Computed values

We ran HSE06 on Ca2CuAgMnO2S2 (I-4m2) (remark: another spin order may be lower) and found that its magnetic moment is 4.69 μB per formula unit.
We ran r²SCAN on L12 CrPd3 (Pm-3m) and found that its total magnetic moment is 0.00 μB per formula unit.
We ran RPBE on Heusler Co2MnGa (Fm-3m) and found that its total spin moment is 4.17 μB/formula unit.
When Cr2IrAu5 (I4/mmm) is calculated with WC (remark: another spin order may be lower), the net moment per formula unit is 7.94 μB.